(101̄2) Zn₂SrAs₂ surface (P3̄m1), As-terminated, with Zn beneath
functional: r2SCAN meta-GGA
surface energy σ: 0.62 J m-2

Ta4CoAl (P4/mcc), (110) surface, 8.8 Å film
functional: HSE06 hybrid DFT
remark: doubtful: it includes the strain energy of another functional's geometry
surface energy σ: 3.05 J m-2

(201) AlScY₂O₆ surface (P4₂)
functional: r2SCAN meta-GGA
remark: perhaps lowered by a distortion
surface energy σ: 1.57 J m-2

(001) AlPt₆Ni surface (P4/mmm)
functional: r2SCAN meta-GGA
surface energy σ: 1.82 J m-2

(100) Co₉Ta₂Ti surface (P4/mmm)
functional: r2SCAN meta-GGA
surface energy σ: 2.65 J m-2

ScB12 (Fm-3m), (110) surface
functional: r2SCAN meta-GGA
surface energy σ: 2.62 J m-2

(011̄1) GaInTe surface (P3m1)
functional: r2SCAN meta-GGA
surface energy σ: 0.24 J m-2

(010) Sr₃GeO surface (Pnma)
functional: r²SCAN+rVV10
remark: may be polar
surface energy σ: 1.00 J m-2

(112) Cu₂Y surface (Imma)
functional: r2SCAN meta-GGA
surface energy σ: 1.37 J m-2

(213̄0) zinc tin nitride surface (P31m)
functional: r²SCAN+rVV10
surface energy σ: 1.62 J m-2

(112̄0) Ga₂Mn₆ScGe₄ surface (P6̄m2)
functional: r2SCAN meta-GGA
surface energy σ: 1.38 J m-2

(001) AlNi₂La₂ surface (C2/c), terminated by half a plane of Al, with La beneath
functional: r2SCAN meta-GGA
surface energy σ: 1.17 J m-2

(201̄) Sn₂Na₂Se₃ surface (C2/c)
functional: r²SCAN+rVV10
surface energy σ: 0.31 J m-2

Ga(NO2)(NO3)4 (C2), (001) surface
functional: r²SCAN+rVV10
surface energy σ: 0.24 J m-2

(011̄2) SnInGeAs surface (R3m)
functional: r²SCAN+rVV10
surface energy σ: 0.88 J m-2

(112) PtCaSi₃ surface (I4mm)
functional: r2SCAN meta-GGA
surface energy σ: 1.08 J m-2

(110) GeSiS₄ surface (I4̄), terminated by half a plane of Ge, with S beneath
functional: r2SCAN meta-GGA
surface energy σ: 0.55 J m-2

(011) AlIrSi surface (Aea2)
functional: r2SCAN meta-GGA
remark: may be polar
surface energy σ: 1.70 J m-2

(101) Ga₂Cu₂SeS₃ surface (C2)
functional: r2SCAN meta-GGA
surface energy σ: 0.56 J m-2

(112̄0) W₁₈PdS₃₅ surface (P3m1)
functional: r²SCAN+rVV10
surface energy σ: 2.25 J m-2

(103) Be₂CuBS₄ surface (I4̄)
functional: r²SCAN+rVV10
surface energy σ: 0.90 J m-2

(101̄0) PdCoSb₂ surface (P3̄m1), 10.3 Å film
functional: PET-OMat-S (machine-learned potential)
surface energy σ: 0.76 J m-2

InGa2B2Sb5 (R3m), (11-20) surface, 6.1 Å film
functional: r2SCAN meta-GGA
surface energy σ: 0.34 J m-2

(112) BeZnTe₂ surface (P4̄m2)
functional: r2SCAN meta-GGA
surface energy σ: 0.35 J m-2